AgMn4O8 in Cm | DFT-HSE06 | magnetic moment 1.00 μB per formula unit
MnAlTi5TaO16 in Cmm2 | r²SCAN+U | magnetic moment 0.00 μB per formula unit
Cd4La3GdPd8 in #166 | DFT-PBEsol (remark: another spin order may be lower) | magnetic moment 7.13 μB per formula unit
AlRu2O6 in P42/mnm | DFT-r2SCAN | magnetic moment 0.00 μB per formula unit
La4AuTe3 in Cmmm | DFT-r2SCAN (remark: the magnetic order is undecided) | magnetic moment 0.69 μB per formula unit
VSe2 (vanadium diselenide) in #194 | r²SCAN+rVV10 | magnetic moment 0.01 μB per formula unit
Mn3FeB3 in Cmcm | DFT-PBE (remark: another spin order may be lower) | magnetic moment 6.36 μB per formula unit
TeI2 (tellurium diiodide) in #141 | r²SCAN+rVV10 | magnetic moment 0.00 μB per formula unit
Ba2Mg2Hg in I4/mmm | DFT-r2SCAN | magnetic moment 0.00 μB per formula unit
LiYSeS in #19 | DFT-r2SCAN | magnetic moment 0.00 μB per formula unit
ZrVTe8 in #89 | DFT-PBE (remark: another spin order may be lower) | magnetic moment 1.04 μB per formula unit
Mg3Mn(BF4)8 in #10 | r²SCAN+rVV10 (remark: the magnetic order is undecided) | magnetic moment 5.00 μB per formula unit
LaIrSbO6 in #149 | DFT (LDA) | magnetic moment 0.79 μB per formula unit
CsAlO2 (cesium aluminate) in #15 | DFT-r2SCAN | magnetic moment 0.00 μB per formula unit
Zn2Pt3O8 in #186 | DFT-r2SCAN | magnetic moment 0.00 μB per formula unit
Tl2ReF6 in #225 | r²SCAN+rVV10 | magnetic moment 0.00 μB per formula unit